[r²SCAN] Be2 Ce1 H8 Na1 (space group R-3, rhombohedral): E above hull = 0.0 meV per atom, energy of cohesion = 2.97 eV/atom, density ρ = 2.66 g/cm3
[r²SCAN] B7 Na3 O12 (space group P-1, triclinic): bulk modulus K = 40 GPa